TaCo (#166) was studied in r2SCAN meta-GGA, where its density of electronic states at εF equals 0.85 per eV per atom.

Within r2SCAN meta-GGA, Ni5Pt (#123) is found to have a density of electronic states at εF of 1.30 per eV per atom.

Within r2SCAN meta-GGA, ordered Hf0.75Zr0.25Rh (#166) is found to have a density of electronic states at εF of 0.79 per eV per atom.

CaLaCo (#12) was studied in r2SCAN+rVV10, where its density of electronic states at εF equals 0.77 per eV per atom.